Simulation summary

## antimony(01-12) contact to 1L-GaSe
r²SCAN+rVV10 with HSE06 band edges results
remark: this method failed a lab check: a barrier's change between two contacts, against spectra
electron barrier: 0.752 eV
hole barrier: 2.236 eV